Calculated properties

monoclinic Ca3Si2P4 (P21/c) (at a temperature of 600 K) was studied in r2SCAN, where its lattice thermal conductivity equals 3.2 W/(m K), its isotopically pure lattice thermal conductivity equals 3.2 W/(m K), its lattice thermal conductivity in 100 nm grains equals 2.4 W/(m K), its lattice thermal diffusivity equals 1.8 mm²/s, its isochoric heat capacity equals 1.83 MJ/(m³ K) and its heat capacity weighted anharmonic linewidth percent of frequency equals 2.0. Within r²SCAN+rVV10, P21 Te2O5(001) on P63/mmc MoS2(0001) is found to have a work of separation of 0.23 J/m², a shortest distance across of 2.99 Å and an interface dipole of 0.02 eV. Within r²SCAN+rVV10, Rh(001) on Hf-ended SrHfO3(101) (orthorhombic perovskite structure) (remark: this method failed a lab check: a work of adhesion's change between two substrates) is found to have a work of separation of 1.86 J/m², a work of adhesion (at most twice the metal's surface energy) of 1.86 J/m² and a contact angle of 113 degrees. Within r2SCAN, PrAu2In (Fm-3m) is found to have a mean Bader charge (Pr) of 1.63 e, a mean Bader charge (Au) of -1.00 e and a mean Bader charge (In) of 0.36 e. monoclinic Sc3Pt3Al8 (C2/m) was studied in r2SCAN, where its resistivity times mean free path along worst axis equals 32.2 ×10⁻¹⁶ Ω m². tetragonal CaBeAsF (P4/nmm) was studied in r2SCAN, where its field gradient Vzz (Ca) equals 0.60 ×10²¹ V/m², its field gradient's asymmetry (Ca) equals 0.00, its quadrupole coupling size (Ca) equals 0.596 MHz, its highest NQR line (Ca) equals 0.128 MHz, its field gradient Vzz (Be) equals -0.019 ×10²¹ V/m² and its field gradient's asymmetry (Be) equals 0.00. The point defect C_B in rhombohedral CaYB2O6 (R-3) (1 out of 8) was studied in LDA (remark: doubtful: it includes the strain energy of another functional's geometry), where its substitution energy equals 0.82 eV. Within r²SCAN with HSE06's shift, a-Si0.79Al0.11Ba0.1O1.84 (remark: a learned potential made the glass) is found to have a theoretical Tauc gap of 6.866 eV and a refractive index at 633 nm of 1.513. the tetragonal SrHCl(001)/cubic InP(110) heterointerface, fit 2 was studied in r²SCAN+rVV10 with HSE06 band edges, where its valence offset (film less substrate) equals -1.86 eV and its conduction offset (film less substrate) equals 1.80 eV. Within r²SCAN+rVV10, monoclinic Zr4GeTe5 (C2/m) is found to have an absorption of a small sphere in water (400 to 700 nm) of 16 μm²/μm³ and an absorption of a small sphere in water (700 to 1350 nm) of 5.9 μm²/μm³. monoclinic La3CoGe (P21/m) was studied in r2SCAN, where its electrons per atom (filled shells, La 5d) equals 2.3, its band centre from the Fermi level (filled shells, La 5d) equals -1.77 eV, its electrons per atom (filled shells, La 4f) equals 0.2, its band centre from the Fermi level (filled shells, La 4f) equals -1.49 eV, its electrons per atom (filled shells, Co 3d) equals 7.9 and its band centre from the Fermi level (filled shells, Co 3d) equals -1.86 eV. Within r²SCAN, intrinsic part, bands filled at 300 K, Y3C2 (P-3m1) is found to have a spin Hall conductivity in r2SCAN with the spin along its own flow of 2 ħ/e S/cm and a spin Hall conductivity in r2SCAN of 3 ħ/e S/cm.